Calculated properties

At the r2SCAN with spin–orbit coupling level, orthorhombic RuCo5 [Amm2] shows a spin magnetisation of 1.64 T.
According to r2SCAN, the triclinic ZnPt7S8O32 (001) surface [P-1] has a surface energy of 0.68 J/m2.
According to r2SCAN, tetragonal Ru4CaP3 [P4/mmm] has a mean interband ε2 from 800 to 2500 nm of 34.
At the r2SCAN level, rhombohedral ordered PbGeSe0.5Te1.5 [R-3m] (remark: doubtful) shows a mean electron effective mass of 0.12 m_e.
According to r2SCAN, triclinic Ru7Ca2O18 [P-1] has a net magnetic moment of 0.00 μB/atom.
According to r2SCAN with HSE06 band edges, a P-on-Si substitution in orthorhombic BaSi2O2N2 [Pbcn] (growth conditions giving the lowest defect formation energy) has a formation energy with Fermi level at valence band top (charge +1) of -2.45 eV, a formation energy with Fermi level at valence band top (charge 0) of 1.96 eV and a formation energy with Fermi level at valence band top (charge -1) of 6.93 eV.
According to r2SCAN, tetragonal Pd9Hf2Y [P4/mmm] has a field gradient Vzz (Hf) of -1.12 ×10²¹ V/m², a field gradient's asymmetry (Hf) of 0.00, a quadrupole coupling size (Hf) of 91.3 MHz and a highest NQR line (Hf) of 19.6 MHz.
According to r2SCAN+SOC, Mo2TiSi3 [Amm2] (+1.5% uniaxial strain along [010]) has a density of states within about 0.2 eV of the Fermi level of 0.144 states/eV per atom.